Task: estimate the r2SCAN+rVV10 result for CdSnSBr2 in Cmcm.
Answer: mean Bader effective charge Q_B of Cd 1.06 e, mean Bader effective charge Q_B of Sn 1.11 e, mean Bader effective charge Q_B of S -0.96 e and mean Bader effective charge Q_B of Br -0.61 e

Q: What does r2SCAN+rVV10 give for H5O2BF4 in P2_1/c?
A: The mean Bader effective charge Q_B of H is 0.67 e, the mean Bader effective charge Q_B of B is 2.52 e, the mean Bader effective charge Q_B of O is -1.22 e and the mean Bader effective charge Q_B of F is -0.85 e.

Q: What does r²SCAN give for Ni2Mg2Ca5 in Cmce?
A: The mean Bader effective charge Q_B of Ca is 1.18 e, the mean Bader effective charge Q_B of Mg is -1.12 e and the mean Bader effective charge Q_B of Ni is -1.83 e.

Task: estimate the r²SCAN result for Ni4NbP16 in C2/c.
Answer: mean Bader effective charge Q_B of Nb 1.39 e, mean Bader effective charge Q_B of Ni 0.23 e and mean Bader effective charge Q_B of P -0.14 e

Task: estimate the r²SCAN result for SnP4O11 in P2_1/c.
Answer: mean Bader effective charge Q_B of Sn 1.68 e, mean Bader effective charge Q_B of P 3.87 e and mean Bader effective charge Q_B of O -1.56 e

Q: What does r²SCAN give for BaMg2Ge2 in P4/nmm?
A: The mean Bader effective charge Q_B of Ba is 1.20 e, the mean Bader effective charge Q_B of Mg is 1.49 e and the mean Bader effective charge Q_B of Ge is -2.09 e.

Q: What does r²SCAN give for MnAgOS in P4/nmm?
A: The mean Bader effective charge Q_B of Ag is 0.51 e, the mean Bader effective charge Q_B of Mn is 1.58 e, the mean Bader effective charge Q_B of O is -1.25 e and the mean Bader effective charge Q_B of S is -0.84 e.

Task: estimate the r2SCAN+rVV10 result for YbCaAsCl in R3m.
Answer: mean Bader effective charge Q_B of Ca 1.44 e, mean Bader effective charge Q_B of Yb 1.45 e, mean Bader effective charge Q_B of As -1.95 e and mean Bader effective charge Q_B of Cl -0.94 e

Task: estimate the r²SCAN result for Co2Ni5Ir in Immm.
Answer: mean Bader effective charge Q_B of Co 0.22 e, mean Bader effective charge Q_B of Ni 0.02 e and mean Bader effective charge Q_B of Ir -0.52 e

Task: estimate the r²SCAN result for Mg3Ca5 in I4/mcm.
Answer: mean Bader effective charge Q_B of Ca 1.15 e and mean Bader effective charge Q_B of Mg -1.92 e

Task: estimate the r²SCAN result for Ga3Zn6Ba2 in P-62m.
Answer: mean Bader effective charge Q_B of Ba 1.21 e, mean Bader effective charge Q_B of Zn -0.14 e and mean Bader effective charge Q_B of Ga -0.53 e

Task: estimate the r²SCAN result for Ca2In3Ga2 in C2/m.
Answer: mean Bader effective charge Q_B of Ca 1.35 e, mean Bader effective charge Q_B of In -0.38 e and mean Bader effective charge Q_B of Ga -0.78 e